Calculated properties

According to DFT-LDA, Ni2ZrSi2 (space group I4/mmm) has a cell volume (10 atoms) of 131.0 Å³.
At the r2SCAN+rVV10 level, cubic Na₂S shows a cell volume of 272.6 Å³ and a number of formula units Z of 4.
At the rVV10 level, Mn2AsPSe8 (space group P-1) shows a cell volume (12 atoms) of 267.8 Å³ and a volume per atom of 22.31 Å³.
According to GGA-PBEsol, HfSeH2 (space group I4mm) has a cell volume of 99.82 Å³, a number of formula units Z of 2 and a volume per atom of 12.48 Å³.
According to r²SCAN, Nb₅MoCo₄ (space group #123) has a cell volume (Z = 1) of 145.5 Å³ and a volume per atom of 14.55 Å³.
According to r²SCAN, MgNi₂Ge (space group #62) has a cell volume of 221.9 Å³ and a number of formula units Z of 4.
According to r²SCAN, GaAl3P2As2 (space group Cmm2) has a cell volume of 346.2 Å³ and a number of formula units Z of 2.
According to PET-MAD-S 1.6 (machine-learned potential), cubic AlN (space group #216) has a cell volume (8 atoms) of 83.48 Å³ and a volume per atom of 10.44 Å³.
According to PET-MAD-S 1.6 (machine-learned potential), RhAgCu₂ (space group #225) has a cell volume of 215.6 Å³ and a number of atoms in the cell of 16.
According to HSE, Rb3NbO4 (space group I4/mmm) has a cell volume (16 atoms) of 294.7 Å³.
At the rev-vdW-DF2 level, Pb4SSeTe2 (space group C2/m) shows a cell volume of 518.9 Å³ and a number of formula units Z of 2.
At the PET-OMat-S (machine-learned potential) level, WTl2OF5 (space group I4mm) shows a cell volume (Z = 2) of 372.5 Å³.
At the SevenNet-0 (machine-learned potential) level, BaSr2CaO4 (space group P4/mmm) shows a cell volume (8 atoms) of 145.3 Å³.
At the GGA-PBEsol level, Pb₂SSe (space group #166) shows a cell volume (hexagonal axes) of 324.2 Å³ and a number of formula units Z of 3.
At the r²SCAN level, CaCoN₃ (space group #51) shows a cell volume (Z = 2) of 138.8 Å³.
According to r²SCAN, Rb₂MoO₃(SeO₃) (space group #62) has a cell volume of 698.8 Å³, a number of formula units Z of 4 and a volume per atom of 17.47 Å³.
According to r²SCAN, Li11Sr (space group I41/amd) has a cell volume of 1165 Å³, a number of formula units Z of 4 and a volume per atom of 24.27 Å³.
According to TM, CaRhP (space group I41md) has a cell volume of 226.2 Å³, a number of formula units Z of 4 and a volume per atom of 18.85 Å³.
According to PET-MAD-S 1.6 (machine-learned potential), YTiRuAg (space group #99) has a cell volume (4 atoms) of 75.02 Å³.
According to r²SCAN, Sr₂RhO₄ (space group #142) has a cell volume (Z = 8) of 766.6 Å³.
According to MACE-MPA-0 (machine-learned potential), Ti2AgCu (space group P4mm) has a cell volume (Z = 1) of 63.78 Å³.
At the HSE06+D3 level, SiH₃Br (space group #31) shows a cell volume (10 atoms) of 197.0 Å³.
According to PET-OMat-S (machine-learned potential), ScPdZn (space group #63) has a cell volume of 209.9 Å³, a number of atoms in the cell of 12 and a volume per atom of 17.49 Å³.
At the r2SCAN+U level, BaMg30MnO32 (space group P4/mmm) shows a cell volume of 627.2 Å³ and a number of formula units Z of 1.